[r²SCAN+rVV10 with HSE06 band edges] cubic AlSb(110) on skutterudite CoSb₃(110): valence offset (film less substrate) = -0.52 eV
[r²SCAN+rVV10] tetragonal SnO₂(100) covered by cubic Li₂AgSb(110): work of separation = 1.53 J/m², shortest distance across = 1.76 Å, interface dipole = -1.67 eV
[DFT-r2SCAN] Sc₃Cu₄Sn₂ (P6̄2m): volume = 17.8 Å³ per atom
[r²SCAN + SOC] Ga₂Ge₂O₇ (P2₁/c), n-type conduction: Seebeck coefficient at 900 K (doping 1e+18 per cm³) = -489 μV/K, Seebeck coefficient at 900 K (doping 1e+19 per cm³) = -294 μV/K, Seebeck coefficient at 900 K (doping 1e+20 per cm³) = -123 μV/K
[DFT-r2SCAN] TiAu₂ (I4/mmm) (remark: elastically unstable): elastic constant (C11) = 167 GPa, elastic constant (C12) = 189 GPa, elastic constant (C13) = 121 GPa, elastic constant (C33) = 273 GPa, elastic constant (C44) = 76.3 GPa, elastic constant (C66) = 117 GPa
[DFT-r2SCAN] Ca₂PtZn (P2₁/m): states at the Fermi level = 0.53 per eV per atom
[DFT-PBEsol] In₃Ga₂P₄Sb (R3m), under biaxial strain of +1.6% in the (0001) plane: lowest optical phonon at the zone centre (negative if imaginary) = 28.64 cm⁻¹
[DFT-r2SCAN] MoNi₃Pt₂ (C2/m): magnetisation = 0.17 T, spin polarisation at Fermi level = -25 %
[DFT-r2SCAN] SrMg2YAu4 (R-3m), neutral Au-on-Mg antisite, 32-atom cell: density of states within about 0.4 eV of the Fermi level = 0.460 states/eV per atom
[DFT-r2SCAN] Ti₅Ge₃ (P6₃/mcm): shear modulus = 89 GPa, Young's modulus = 220 GPa
[rVV10] HfSnSe₂Te₂ (P3̄m1), under uniaxial strain of -3.6% in the [0001] direction, other dimensions fixed: calculated band gap = 0.00 eV
[DFT-r2SCAN] Pt₃CuB (C2/m): states at the Fermi level per eV per atom of its element (Pt 5d) = 0.34, states at the Fermi level per eV per atom of its element (Cu 3d) = 0.17, states at the Fermi level per eV per atom of its element (B 2p) = 0.14
[DFT (LDA)] PbCdSe2 (P3m1): calculated band gap = 0.84 eV
[HSE06+D3] H₄GeNBr₃ (R3): volume = 20.8 Å³ per atom
[DFT-PBEsol] FrNiH (Cmcm): formation energy = 0.11 eV per atom
[DFT-r2SCAN] Pt₂AlCrO₈ (Immm), temp. 300 K: median free path (heat carriers) = 110 nm, median speed (heat carriers) = 3.8 km/s, median lifetime (heat carriers) = 27 ps